Computed values

According to DFT (r2SCAN), CoAlSb [F-43m] has a lowest ω_opt(Γ) (< 0 if imaginary) of 224.2 cm-1.

At the r²SCAN+U+rVV10 level, TlZnCrCl6 [P312] shows an electron eff. mass (ab plane) of 7.6 m0 and an electron mass parallel to the c-axis of 5.8 m0.

According to rVV10, GeSe [Pnma] (on the lattice of SnSe) has a highest Γ-point phonon frequency of the simulation cell of 213.2 cm-1.

At the DFT (r2SCAN) level, Ni4PdPt4 [I4/mmm] shows a Ni atomic magnetic moment μ(Ni) of 1.01 μB, a Pd atomic magnetic moment μ(Pd) of 0.15 μB and a Pt atomic magnetic moment μ(Pt) of 0.24 μB.